Simulation summary

Within DD-RSH-CAM, Cu-site Te in 2H delafossite CuAlO₂ (on 1 of 8 sublattice sites) is found to have a calculated widest gap in the density of states around E_F of 0.580 eV, a calculated gap between the highest occupied and lowest unoccupied levels of 0.000 eV, a net spin magnetisation per cell of 1 Bohr magnetons and a highest spin magnetic moment among all atomic sites of 0.261 Bohr magnetons.